Compound; Space group; Functional; Density of electronic states at εF [per eV per atom]
tetragonal AgDySb2; P4/nmm, no. 129; DFT-r2SCAN; 0.28